First-principles data

## K₂YHfS₄ (#10)
r²SCAN results
plasma frequency: 2.71 eV
rms Fermi velocity: 4.64 ×10⁵ m/s
resistivity times mean free path: 32.3 ×10⁻¹⁶ Ω m²
lowest plasma frequency: 1.32 eV
highest plasma frequency: 3.53 eV
resistivity times mean free path along best axis: 20.2 ×10⁻¹⁶ Ω m²

## α-GaF₃(0001) on rhombohedral AlF₃(0001), lattice match 3
r2SCAN+rVV10 results
work of separation: 2.91 J/m²
shortest distance across: 1.80 Å
interface dipole: -1.21 eV

## Mg₂Ir₂Zn₃ (#12)
r²SCAN results
field gradient Vzz (Mg): 0.39 ×10²¹ V/m²
field gradient's asymmetry (Mg): 0.22
quadrupole coupling size (Mg): 1.90 MHz
highest NQR line (Mg): 0.565 MHz

## (001) MnFe₄SiB₂ surface (#140), terminated by a half layer of Si, with 2 Fe beneath
r²SCAN results
tensile surface stress averaged over directions: 2.2 N/m